Simulation summary

[DFT (PBEsol)] RbTlPdF₃Br [Pm], ε_biax = -2% in the (001) plane (remark: doubtful): average high-frequency dielectric constant = 3.495, isotropically averaged refractive index n(λ → ∞) = 1.870
[DFT (PBEsol)] ordered TiPtSn₀.₇₅Si₀.₂₅ [P-43m] (remark: doubtful): average high-frequency dielectric constant = 19.84, isotropically averaged refractive index n(λ → ∞) = 4.454